derived from HSE06 and from an estimate of the branch point (r2SCAN) gives Zn4SeS3 [R3m] a shifted BPE referenced to the bottom of the conduction band of -1.265 eV.

derived from HSE06 and from an estimate of the branch point (r2SCAN) predicts that spinel ZnGa₂O₄ has a shifted BPE referenced to the bottom of the conduction band of -0.422 eV.

derived from HSE06 and from an estimate of the branch point (r2SCAN+rVV10) predicts that orthorhombic SrGeSe₂ [Pnma] has a shifted BPE referenced to the bottom of the conduction band of -1.033 eV.